Computed values

Task: estimate the r2SCAN+rVV10 result for orthorhombic Co1 Fe1 Sb1 Si1 Ta2 [Pmn2₁, #31].
Answer: G 112 GPa and Young's modulus of elasticity 284 GPa

Task: estimate the r²SCAN result for NdCdTl [P63/mmc].
Answer: ΔE_f -0.4 eV/atom

Q: What does r2SCAN+rVV10 give for rhombohedral C1 Cl18 Cs2 Lu7 [R3̄, #148]?
A: The Lu 5d partial density of states at the Fermi level per eV per Lu atom is 1.23, the Lu 4f partial density of states at the Fermi level per eV per Lu atom is 0.002, the C 2p partial density of states at the Fermi level per eV per C atom is 0.001 and the Cl 3p partial density of states at the Fermi level per eV per Cl atom is 0.055.

Q: What does r²SCAN give for tetragonal Fe1 Pt1 Sb2 Ti2 [I4̄2d, #122]?
A: The mean energy of the longitudinal polar phonons is 35 meV.

Q: What does HSE give for rhombohedral Ag3 Bi3 Se8 Ti1 [R3̄m, #166]?
A: The ε_∞ is 17.1, the index of refraction is 4.13, the n_max − n_min is 1.038, the below-bandgap Fresnel reflectance is 0.372 and the clamped-ion polarisability is 75.9 Å³ per formula unit.

Task: estimate the r2SCAN+rVV10 with HSE06 band edges result for TiO₂(100) [P4₂/mnm]/tetragonal AgYTe₂(100).
Answer: band offset VBM(TiO₂) − VBM(AgYTe₂) -2.86 eV and band offset CBM(TiO₂) − CBM(AgYTe₂) -0.92 eV

Q: What does r²SCAN give for monoclinic Au11 Ba1 Ge1 [C2/m, #12]?
A: The DOS at E_F with SOC is 0.27 per eV per atom.

Task: estimate the GGA-PBEsol result for tetragonal Ca1 Cr2 O8 Sr1 [I4̄m2, #119].
Answer: cell volume per atom 14 A^3/atom

Task: estimate the PBEsol+DMFT result for orthorhombic Co1 Pt4 Rh1 [Cmmm, #65] (1 + 1 superlattice).
Answer: largest long-lived d-shell local moment in the paramagnetic state 1.692 Bohr magnetons, maximum equal-time d-shell moment 1.975 Bohr magnetons and quasiparticle mass enhancement 2.446

Q: What does r2SCAN+rVV10 give for monoclinic ordered Hf₀.₅Ti₀.₅S₃ [Pm, #6]?
A: The mean Hf on-site force constant is 257 N/m, the mean Ti on-site force constant is 196 N/m and the mean S on-site force constant is 157 N/m.

Task: estimate the r2SCAN+rVV10 result for amorphous Ge₀.₄₅Se₀.₅₅ (remark: a learned potential made the glass; its conductivities tend to be high).
Answer: Cahill-Pohl lower limit to the thermal conductivity at 300 K 0.33 W m⁻¹ K⁻¹, Cahill-Pohl minimum thermal conductivity at high temperature 0.34 W m⁻¹ K⁻¹, v_L 2.64 km s⁻¹ and v_T 1.44 km s⁻¹

Task: estimate the r²SCAN result for the (100) surface of B19 TiPd [Pmma] (ending in TiPd over TiPd).
Answer: perpendicular relaxation of the outermost titanium atoms away from the slab's central plane -0.13 Å and perpendicular relaxation of the outermost palladium atoms away from the slab's central plane 0.01 Å

Task: estimate the r²SCAN result for cubic Ge6 Ni7 Zr4 [Im3̄m, #229].
Answer: ε″ (interband, 0.5 eV) 31, ε″ (interband, 0.75 eV) 21, ε″ (interband, 1 eV) 22, ε″ (interband, 1.25 eV) 29, ε″ (interband, 1.5 eV) 30 and ε″ (interband, 2 eV) 21

Task: estimate the r²SCAN result for orthorhombic Ba1 Ni1 Zn4 [Immm, #71].
Answer: Ni–Ni nearest-neighbor distance 2.30 Å, Zn–Zn nearest-neighbor distance 2.37 Å, distance between the nearest nickel and zinc atoms 2.38 Å and distance between the nearest barium and zinc atoms 3.50 Å

Task: estimate the r²SCAN result for tetragonal ordered Hf₀.₅Zr₁.₅Sb [P4̄m2, #115].
Answer: CIELAB lightness L* 77, CIELAB a* 0.00, b* 1 and CIE 1976 a,b chroma 1

Q: What does r²SCAN give for gamma-lead tetragermanate?
A: The distance between the nearest germanium and oxygen atoms is 1.73 Å and the distance between the nearest lead and oxygen atoms is 2.46 Å.

Task: estimate the r²SCAN result for tetragonal Ge3 Pd4 Y2 Zn1 [P4̄m2, #115].
Answer: real permittivity ε′ at 633 nm -4.1 and absorptive part ε_2 of the complex permittivity for 633 nm light 12

Task: estimate the r2SCAN+SOC result for negative charge carriers (e⁻) in orthorhombic Ba1 Ca1 Si1 [Pnma, #62] (remark: The undoped crystal's own electrons and holes change the coefficient by 10 μV/K or more up to 10¹⁸ per cm³ at 600 K and up to 10¹⁹ at 900 K, and the second set's often at heavier doping and lower temperature too. Those values hang on the gap, and on giving electrons and holes the same relaxation time. r2SCAN usually makes a gap too narrow. HSE06 gives these bands a gap of 0.68 eV).
Answer: Seebeck coefficient S at T = 300 K and doping concentration 1e+18 cm⁻³ -359 μV/K, Seebeck coefficient S at T = 300 K and doping concentration 1e+19 cm⁻³ -176 μV/K, Seebeck coefficient S at T = 300 K and doping concentration 1e+20 cm⁻³ -62 μV/K and Seebeck coefficient S at T = 300 K and doping concentration 1e+21 cm⁻³ -29 μV/K

Q: What does r2SCAN with HSE06 band edges give for a film of ErAu₂ on GaAs(001) (remark: this method failed its lab check; 4f levels left out)?
A: The Schottky barrier Φ_n is 0.23 eV and the Schottky barrier Φ_p is 1.00 eV.

Task: estimate the r2SCAN+SOC result for Al substituting for Si in Ba2Ga3Si [P-6m2] (1 in 4).
Answer: near-Fermi-level density of states (DOS, window half-width ≈ 0.4 eV) 0.486 states/eV per atom

Q: What does HSE give for the Feᵢ–Al_Si complex in silicon?
A: The pairing energy (Al_Si′ + Feᵢ• + h⁺ -> (Al_Si-Feᵢ)•, positive if bound) is 0.83 eV and the pairing energy (Al_Si′ + Feᵢ• -> (Al_Si-Feᵢ)×, positive if bound) is 0.66 eV.

In experiments on YCuO2 (phase not stated), the optical gap is 3.5 eV.
Task: estimate the HSE result for delafossite YCuO₂ [R3̄m, #166].
Answer: theoretical bandgap energy 3.9 eV

Task: estimate the r²SCAN result for hexagonal Nb3 Ru1 S6 [P6₃22, #182].
Answer: plasma frequency 1.16 eV, root mean square (RMS) electron velocity on the Fermi surface 1.95 ×10⁵ m/s, λ × ρ_0 84.4 ×10⁻¹⁶ Ω m², ω_p,min 0.60 eV, maximum Drude plasma frequency 1.82 eV and product of resistivity and electron mean free path along the most favourable axis 39.8 ×10⁻¹⁶ Ω m²

Task: estimate the r²SCAN result for kotoite-type cadmium orthoborate.
Answer: frequency of the strongest IR mode 1230 cm⁻¹, intensity of the strongest IR band 2771 km/mol, IR intensity summed over all modes 7761 km/mol and max. polar LO freq. 1353 cm⁻¹

Task: estimate the r2SCAN+rVV10 result for the hexagonal LaGa₂(0001)/monoclinic HfZrO₄(001) [ferroelectric hafnia (100)] interface.
Answer: shortest nearest-neighbor distance across the interface 2.26 Å and potential step due to the interface dipole -0.48 eV

Task: estimate the r²SCAN result for orthorhombic aluminum vanadate [Cmcm, #63] (at 600 K).
Answer: median mean free path of heat-carrying phonons 17 nm, median velocity of the phonons responsible for heat conduction 4.1 km s⁻¹ and median heat-carrier lifetime 3.9 ps

Q: What does r²SCAN give for hexagonal Ag2 Cu1 In3 La3 [P6̄2m, #189] (remark: metallic, and in good metals electrons carry most of the heat)?
A: The Pugh's ductility index (B/G) is 2.31, the P-wave velocity V_P is 3.65 km s⁻¹, the shear sound velocity is 1.91 km s⁻¹, the mean sound speed is 2.14 km s⁻¹, the Debye temperature θ_D is 217 K and the κ_min is 0.48 W m⁻¹ K⁻¹.

Q: What does GGA-PBEsol give for Sr substituting for K (site 1 of 2) in KTe [P-62m] (1 in 18) (remark: doubtful)?
A: The substitutional energy is -1.9 eV.

Task: estimate the r²SCAN result for cubic As7 Re3 [Im3̄m, #229].
Answer: superconducting gap Δ 3.0 meV, relative width of the superconducting gap distribution 21 %, London penetration depth λ_L 180 nm, coherence length 4.9 nm, phonon-enhanced Sommerfeld coefficient 40 mJ/(K² mol of formula units) and total density of states at E_F (spin up + spin down) 0.73 per eV per atom

Q: What does r²SCAN give for tetragonal Ga1 Hf1 Ti2 [P4/mmm, #123]?
A: The distance between the nearest hafnium and titanium atoms is 2.91 Å and the distance between the nearest titanium and gallium atoms is 2.91 Å.

Task: estimate the r2SCAN shifted to the HSE06 gap result for monoclinic La1 Na2 O6 Pu1 [P2₁/c, #14].
Answer: long-wavelength index of refraction 2.13, ε_∞ 4.53, index of refraction at 589 nm 2.24, optical anisotropy Δn in the long-wavelength limit 0.013, refractive-index anisotropy at 589 nm 0.017 and Abbe number 12

Q: What does r2SCAN with HSE06 band edges give for O_P in monoclinic As1 Be2 P3 Si2 [C2, #5] (site 2b at 0 0.23 0.5, in the growth that favours it most)?
A: The charge-state +1 formation energy (E_F at the VB maximum) is 2.20 eV, the charge-state 0 formation energy (E_F at the VB maximum) is 3.31 eV and the charge-state -1 formation energy (E_F at the VB maximum) is 4.68 eV.